Simulation summary

## melt-quenched amorphous Hf0.49Al0.4Zn0.11O1.69
r2SCAN+rVV10 results
remark: a learned potential made the glass
density ρ: 7.07 g/cm³

## Sc3SbTe2 (R-3m)
r2SCAN+rVV10 results
density ρ: 5.60 g/cm³
ΔE vs. competing phases: 1 meV/atom
cohesive energy (E_coh): 4.72 eV/atom
N(EF): 0.50 per eV per atom

## a-Cu0.5Co0.36Ta0.14
DFT-r2SCAN results
remark: a learned potential made the glass
density ρ: 10.542 g/cm³
mean coordination: 12.27
average bond length: 2.584 angstrom
per-atom formation energy: 0.132 eV/atom

## melt-quenched amorphous Zn0.44In0.35Si0.21O1.385
r2SCAN+rVV10 results
remark: a learned potential made the glass
density ρ: 5.389 g/cm³
Young's modulus: 88.036 GPa
⟨CN_cation⟩: 4.712
average bond length: 1.996 angstrom
per-atom formation energy: -2.006 eV/atom

## Rb6Fe6SnSi17O48 (P1)
r2SCAN+U results
density ρ: 3.08 g/cm³

## YPt (P63/mmc)
BEEF-vdW results
density ρ: 9.75 g/cm³
ΔE vs. competing phases: 85 meV/atom
N(EF): 0.44 per eV per atom

## Mn2Co4AlGe (P4/nmm), periodic 2/2 multilayer
DFT-PBEsol results
density ρ: 8.250 g/cm³
mean nearest-neighbor separation: 2.431 angstrom
a: 3.984 angstrom
length of lattice vector c: 11.29 angstrom
mean separation ⟨d⟩ between germanium and its 8 closest neighbors: 2.437 angstrom
mean separation ⟨d⟩ between aluminum and its 8 closest neighbors: 2.446 angstrom

## NiGa32As32 (R3m)
DFT-r2SCAN results
density ρ: 5.32 g/cm³
ΔE vs. competing phases: 28 meV/atom
cohesive energy (E_coh): 3.30 eV/atom

## Pt3Si2 (Cmcm)
DFT-PBEsol results
density ρ: 14.37 g/cm³
ΔE vs. competing phases: 50 meV/atom
N(EF): 0.32 per eV per atom

## Cu2Al2O5 (P2/m)
DFT-r2SCAN results
density ρ: 4.84 g/cm³
ΔE vs. competing phases: 36 meV/atom
cohesive energy (E_coh): 5.39 eV/atom

## NbWS4 (Pm)
r2SCAN+rVV10 results
density ρ: 6.00 g/cm³
ΔE vs. competing phases: 14 meV/atom
cohesive energy (E_coh): 5.64 eV/atom
N(EF): 0.36 per eV per atom

## melt-quenched amorphous HfLaOxNy (Hf:La = 78:22, O:N = 56:44)
r2SCAN+rVV10 results
remark: a learned potential made the glass
density ρ: 8.89 g/cm³

## melt-quenched amorphous SiCaAlOxNy (Si:Ca:Al = 73:15:12, O:N = 31:69)
r2SCAN+rVV10 results
remark: a learned potential made the glass
density ρ: 2.898 g/cm³
Young's modulus: 168.761 GPa
⟨CN_cation⟩: 4.294
average bond length: 1.890 angstrom
per-atom formation energy: -1.730 eV/atom

## GaAl3P3Bi (R3m)
DFT-HSE06 results
density ρ: 4.097 g/cm³
mean nearest-neighbor separation: 2.436 angstrom
a: 8.041 angstrom
length of lattice vector c: 9.827 angstrom
mean Bi-site bond distance (CN = 4): 2.613 angstrom

## (NH4)2TiF6 (P-3m1)
r2SCAN+rVV10 results
density ρ: 2.43 g/cm³

## Pr3Hg8 (R-3m)
DFT-r2SCAN results
density ρ: 12.14 g/cm³
ΔE vs. competing phases: 17 meV/atom
N(EF): 0.44 per eV per atom

## TiCo6Al (P4/mmm)
DFT-r2SCAN results
density ρ: 7.73 g/cm³

## KMgSb (P4/nmm)
r2SCAN+rVV10 results
density ρ: 3.27 g/cm³
ΔE vs. competing phases: -128 meV/atom
cohesive energy (E_coh): 2.59 eV/atom

## Ca4SnTe5 (I4/mmm)
r2SCAN+rVV10 results
density ρ: 4.75 g/cm³
ΔE vs. competing phases: 9 meV/atom
cohesive energy (E_coh): 4.07 eV/atom

## Ga4Sb3As (P-43m)
r2SCAN+rVV10 results
density ρ: 5.55 g/cm³
ΔE vs. competing phases: 24 meV/atom
cohesive energy (E_coh): 3.19 eV/atom

## GaAl (P4/nmm)
DFT-r2SCAN results
density ρ: 4.81 g/cm³
ΔE vs. competing phases: 88 meV/atom
cohesive energy (E_coh): 3.13 eV/atom
N(EF): 0.35 per eV per atom

## Mg4MnGe3O12 (R-3)
r2SCAN+U results
density ρ: 4.81 g/cm³
ΔE vs. competing phases: 7 meV/atom

## melt-quenched amorphous Ta0.9Sc0.1O2.4
r2SCAN+rVV10 results
remark: a learned potential made the glass
density ρ: 7.322 g/cm³
Young's modulus: 96.027 GPa
⟨CN_cation⟩: 5.728
average bond length: 1.978 angstrom
per-atom formation energy: -3.088 eV/atom

## K2Na2O (P63/mmc), no spin
DFT-r2SCAN results
density ρ: 1.20 g/cm³
cohesive energy (E_coh): 1.74 eV/atom
N(EF): 0.384 per eV per atom